First-principles data

Task: estimate the r2SCAN result for InGaF4 in Cmcm.
Answer: dimensionless Fröhlich coupling strength for electrons 5.54, dimensionless Fröhlich hole–phonon coupling constant 11.0 and average longitudinal optical (LO) phonon energy 26 meV

Q: What does r2SCAN+U give for LuCu6O8 in Fm-3m?
A: The ΔEf is -1.26 eV/atom.

Q: What does r2SCAN give for YZnIn in P63mc?
A: The average Y Bader charge is 1.57 e, the average Zn Bader charge is -0.66 e and the average In Bader charge is -0.91 e.

Q: What does HSEsol give for HfPt4 in I4/m?
A: The volume per atom is 15.7 Å³/atom.

Q: What does r2SCAN+rVV10 give for R-3 MgPSe3(0001) on Fm-3m Cs2TeBr6(111)?
A: The work of separation is 0.229 J m⁻², the d_min (film–substrate) is 3.86 Å and the potential step due to the interface dipole is 0.0881 eV.

Q: What does r2SCAN give for LaMgPdSn2 in I-4m2?
A: The reflectance (λ = 450 nm) is 50 %, the reflectance (λ = 550 nm) is 49 %, the reflectance (λ = 633 nm) is 50 % and the reflectance (λ = 650 nm) is 50 %.

Q: What does r2SCAN+rVV10 give for Sn2TeSe in R3m?
A: The Drude plasma energy ħΩ_p is 0.74 eV, the root-mean-square Fermi velocity is 3.49 ×10⁵ m/s, the product of resistivity and mean free path is 325 ×10⁻¹⁶ Ω m², the lowest free-carrier plasma energy is 0.68 eV, the maximum plasma energy ħω_p is 0.85 eV and the ρ0λ along the best axis is 243 ×10⁻¹⁶ Ω m².

Task: estimate the PBEsol result for Au5Cu(010) surface in Amm2 (film 4.3 angstroms in thickness) (remark: doubtful).
Answer: density of electronic states g(E) within roughly 0.2 eV on either side of the Fermi level 0.285 states/eV per atom